compound; symmetry; theory; result
Ca2MgPd3Sb4; P-4m2; r2SCAN meta-GGA; cell volume (Z = 1) 231.9 Å³
WHfMn2O6; No. 1; r2SCAN+U; "cell volume (Z = 1) 119.9 Å³; volume per atom 11.99 Å³"
TiO2 (titanium(IV) oxide); No. 12; OFR2; "cell volume 209.0 Å³; number of formula units Z 6"
ZrMn3; P1; r2SCAN meta-GGA; "cell volume 192.4 Å³; number of atoms in the cell 12"
Ti2Ge; No. 139; r2SCAN meta-GGA; "cell volume 193.9 Å³; number of formula units Z 4; volume per atom 16.16 Å³"
SnZrSr2O6; No. 12; SevenNet-0 (machine-learned potential); cell volume (20 atoms) 281.7 Å³
ordered Ta0.5Nb0.5Mo3; No. 123; PET-OMat-S (machine-learned potential); "cell volume 130.5 Å³; number of atoms in the cell 8"
SrPd6Sn4; P-6m2; r2SCAN meta-GGA; cell volume (Z = 1) 215.9 Å³